Calculated properties

Q: What does HSE06 give for interstitial N in amorphous Al–N (50 at.% Al and 50 at.% N) (avg. over sites) (remark: this method missed its lab check in oxides; a learned potential made the glass; only 3 of 6 sites gave a value)?
A: The vertical level position in the gap measured from E_V, charge change -2 to -1 is 0.59 eV and the E_CBM − ε_vert(-2→-1) is 2.93 eV.

Task: estimate the HSE06 result for a Sb-on-Si substitution in amorphous Si–O (33.3 at.% Si and 66.7 at.% O) (avg. over sites) (remark: this method missed its lab check; a learned potential made the glass; HSE06 spreads holes too much in silica).
Answer: vertical level position in the gap measured from E_V, charge change -1 to 0 2.17 eV and E_CBM − ε_vert(-1→0) 5.32 eV

Task: estimate the HSE06 result for interstitial H in amorphous Ta2O5 (mean over sites) (remark: this method missed its lab check; a learned potential made the glass).
Answer: vertical level position in the gap measured from E_V, charge change -1 to 0 0.44 eV and E_CBM − ε_vert(-1→0) 4.44 eV

Task: estimate the HSE06 result for a Ge-on-Al substitution in amorphous Al–Hf–O (25 at.% Al, 12.5 at.% Hf and 62.5 at.% O) (avg. over sites) (remark: this method missed its lab check; a learned potential made the glass).
Answer: vertical level position in the gap measured from E_V, charge change 0 to +1 1.88 eV, E_CBM − ε_vert(0→+1) 3.85 eV, vertical level position in the gap measured from E_V, charge change 0 to -1 5.31 eV, E_CBM − ε_vert(0→-1) 0.42 eV, vertical level position in the gap measured from E_V, charge change -1 to 0 1.32 eV and E_CBM − ε_vert(-1→0) 4.41 eV

Q: What does HSE06 give for an Al-on-Hf substitution in amorphous Hf–O (33.3 at.% Hf and 66.7 at.% O) (avg. over sites) (remark: this method missed its lab check; a learned potential made the glass; only 1 of 6 sites gave a value)?
A: The vertical level position in the gap measured from E_V, charge change -1 to 0 is 0.03 eV and the E_CBM − ε_vert(-1→0) is 5.58 eV.

Task: estimate the HSE06 result for antisite Hf on the Si site in amorphous Hf–Si–N–O (18.2 at.% Hf, 18.2 at.% Si, 18.2 at.% N and 45.5 at.% O) (avg. over sites) (remark: this method missed its lab check in oxides; a learned potential made the glass; only 1 of 6 sites gave a value).
Answer: vertical level position in the gap measured from E_V, charge change 0 to +1 -0.08 eV and E_CBM − ε_vert(0→+1) 4.71 eV

Task: estimate the HSE06 result for a C-on-O substitution in amorphous La–Hf–O (18.2 at.% La, 18.2 at.% Hf and 63.6 at.% O) (avg. over sites) (remark: this method missed its lab check; a learned potential made the glass).
Answer: vertical level position in the gap measured from E_V, charge change 0 to +1 2.07 eV, E_CBM − ε_vert(0→+1) 3.26 eV, vertical level position in the gap measured from E_V, charge change -1 to 0 1.85 eV, E_CBM − ε_vert(-1→0) 3.48 eV, vertical level position in the gap measured from E_V, charge change -1 to -2 4.36 eV and E_CBM − ε_vert(-1→-2) 0.97 eV

Task: estimate the HSE06 result for a Lu-on-Si substitution in amorphous silicon-nitrogen (42.9 at.% Si and 57.1 at.% N) (avg. over sites) (remark: this method missed its lab check in oxides; a learned potential made the glass; only 3 of 6 sites gave a value).
Answer: vertical level position in the gap measured from E_V, charge change 0 to -1 1.30 eV and E_CBM − ε_vert(0→-1) 2.77 eV

Q: What does HSE06 give for a P-on-O substitution in amorphous Si–N–O (40 at.% Si, 40 at.% N and 20 at.% O) (avg. over sites) (remark: this method missed its lab check in oxides; a learned potential made the glass; often inside a band)?
A: The vertical level position in the gap measured from E_V, charge change 0 to +1 is 0.06 eV and the E_CBM − ε_vert(0→+1) is 4.71 eV.

Task: estimate the HSE06 result for a N-on-O substitution in amorphous Ge–O (33.3 at.% Ge and 66.7 at.% O) (avg. over sites) (remark: this method missed its lab check; a learned potential made the glass; only 2 of 6 sites gave a value).
Answer: vertical level position in the gap measured from E_V, charge change +1 to 0 2.76 eV and E_CBM − ε_vert(+1→0) 2.39 eV

Q: What does HSE06 give for an As-on-Al substitution in amorphous Zr–Al–O (18.2 at.% Zr, 18.2 at.% Al and 63.6 at.% O) (avg. over sites) (remark: this method missed its lab check; a learned potential made the glass)?
A: The vertical level position in the gap measured from E_V, charge change -1 to 0 is 2.47 eV and the E_CBM − ε_vert(-1→0) is 2.81 eV.

Q: What does HSE06 give for an In-on-Ti substitution in amorphous Sr–Ti–O (20 at.% Sr, 20 at.% Ti and 60 at.% O) (avg. over sites) (remark: this method missed its lab check; a learned potential made the glass; only 3 of 6 sites gave a value)?
A: The vertical level position in the gap measured from E_V, charge change -2 to -1 is 2.07 eV and the E_CBM − ε_vert(-2→-1) is 2.80 eV.

Task: estimate the HSE06 result for an In-on-Al substitution in amorphous Al–Si–O (25 at.% Al, 12.5 at.% Si and 62.5 at.% O) (avg. over sites) (remark: this method missed its lab check; a learned potential made the glass; HSE06 spreads holes too much in silica).
Answer: vertical level position in the gap measured from E_V, charge change -1 to 0 2.47 eV, E_CBM − ε_vert(-1→0) 3.27 eV, vertical level position in the gap measured from E_V, charge change -2 to -1 2.36 eV and E_CBM − ε_vert(-2→-1) 3.38 eV